Simulation summary

r2SCAN + SOC gives Ca2ZnP2 [P6_3/mmc] a spin-orbit-induced spin splitting in the valence band of 0.00 meV, a valence-band spin-splitting strength α_v of 0.00 eV Å, a conduction-electron spin splitting of 0.00 meV and a CB spin-splitting coefficient α of 0.00 eV Å. r2SCAN + SOC gives Rb3Sc3ZrSe8 [R-3m] a spin-orbit-induced spin splitting in the valence band of 0.00 meV, a valence-band spin-splitting strength α_v of 0.00 eV Å, a conduction-electron spin splitting of 0.00 meV and a CB spin-splitting coefficient α of 0.00 eV Å. r2SCAN + SOC predicts that K2BaCe3O8 [R3m] has a spin-orbit-induced spin splitting in the valence band of 4 meV and a conduction-electron spin splitting of 0.00 meV. r2SCAN + SOC predicts that Cs2NbF7 [C2/c] has a spin-orbit-induced spin splitting in the valence band of 0.00 meV, a valence-band spin-splitting strength α_v of 0.00 eV Å, a conduction-electron spin splitting of 0.00 meV and a CB spin-splitting coefficient α of 0.00 eV Å.